Formula & Functional & Remark & log₁₀ of the charge carried by compensating defects in e per cm³ \\
\hline
Si, doped with 10^15.3 cm⁻³ B, grown at 1100 °C & VASP (PBEsol) & an upper limit & 12 \\
GaSb with Si impurities at 10^18.1 cm⁻³, grown at 520 °C under conditions corresponding to 0 on a scale from anion-poor (0) to anion-rich (1) & our DFT code (r2SCAN) & an upper limit & 12 \\
AlN, doped with 10^16 cm⁻³ Mg, grown at 1400 °C with anion share 1 & our DFT code (r2SCAN) & an upper limit & 12 \\
GaSb, doped with 10^18.2 cm⁻³ Zn, grown at 400 °C with anion share 0.4 and 10^−3 bar of hydrogen, annealed at 350 °C & HSE (33% exact exchange) defect energies in mass action & an upper limit & 12 \\
crystal of GaP with zinc doping of 10^17.45 per cm³, thermally annealed at 550 °C following 550 °C growth at anion share 0.8 under hydrogen at 10^−1 bar & VASP (PBEsol) & an upper limit & 12 \\
gallium-doped germanium grown at 700 °C with a dopant concentration of 10^19 cm⁻³ & our DFT code (r2SCAN) & an upper limit & 12 \\
MoS2 with 30% WS2, doped with 10^20.7 cm⁻³ Ta, grown at 800 °C with anion share 1 and 10^−4 bar of hydrogen, annealed at 675 °C & HSE06 defect energies with mass action & hydrogen from H2 or its compound with the anion, whichever gives it the lower chemical potential; an upper limit & 12 \\
WSe2, doped with 10^20.7 cm⁻³ Ta, grown at 650 °C with anion share 0.6 & VASP (PBEsol with hybrid band edges) & an upper limit & 12 \\
MoS₂ with Nb impurities at 10^17.6 cm⁻³, grown at 700 °C under conditions corresponding to 0.6 on a scale from anion-poor (0) to anion-rich (1) & HSE06 defect energies in mass action & an upper limit & 12 \\
BAs with Be impurities at 10^19.25 cm⁻³, grown at 900 °C under conditions corresponding to 1 on a scale from anion-poor (0) to anion-rich (1) & VASP (PBEsol with hybrid band edges) & an upper limit & 12 \\
MoTe2, doped with 10^20.7 cm⁻³ Nb, grown at 800 °C with anion share 0.6 & our DFT code (r2SCAN) & an upper limit & 12 \\
SnS, doped with 10^18.4 cm⁻³ Na, grown at 350 °C with anion share 1 & VASP (PBEsol) & an upper limit & 12 \\